According to r²SCAN, Al2Ga3Mg in Cmmm has a hyperbolic bandwidth of 0.00 eV and an average interband contribution to Im(ε) in the 800–2500 nm range of 67.
At the r²SCAN level, MgZn2-type Cd2Yb shows a hyperbolic bandwidth of 0.00 eV and an average interband contribution to Im(ε) in the 800–2500 nm range of 54.
At the r²SCAN level, Al2Pd4TiSc in P4/mmm shows a hyperbolic bandwidth of 0.00 eV and an average interband contribution to Im(ε) in the 800–2500 nm range of 31.
According to r²SCAN, Mo5W4Ta in P4/mmm has a hyperbolic bandwidth of 0.00 eV and an average interband contribution to Im(ε) in the 800–2500 nm range of 33.
According to r²SCAN, AlPdNiMn in I-4m2 has a hyperbolic bandwidth of 0.00 eV and an average interband contribution to Im(ε) in the 800–2500 nm range of 11.
At the r²SCAN level, Ta5Si3N in P6_3/mcm shows a hyperbolic bandwidth of 0.00 eV and an average interband contribution to Im(ε) in the 800–2500 nm range of 47.
At the r²SCAN level, Ca2Zn3Sn in Fmmm shows a hyperbolic bandwidth of 0.00 eV and an average interband contribution to Im(ε) in the 800–2500 nm range of 36.
According to r²SCAN, ZnGaAl3 in P21/m has a hyperbolic bandwidth of 0.00 eV and an average interband contribution to Im(ε) in the 800–2500 nm range of 103.
At the r²SCAN+rVV10 level, ZrInBi2 in P4/mmm shows a hyperbolic bandwidth of 0.00 eV and an average interband contribution to Im(ε) in the 800–2500 nm range of 41.
According to r²SCAN, Pd7Ge2Bi in I4/mmm has a hyperbolic bandwidth of 0.00 eV and an average interband contribution to Im(ε) in the 800–2500 nm range of 35.
At the r²SCAN level, Rh5Hf4Ca in P4/mmm shows a hyperbolic bandwidth of 0.00 eV and an average interband contribution to Im(ε) in the 800–2500 nm range of 38.
At the r²SCAN level, SrPd2InSn in P4/nmm shows a hyperbolic bandwidth of 0.00 eV and an average interband contribution to Im(ε) in the 800–2500 nm range of 33.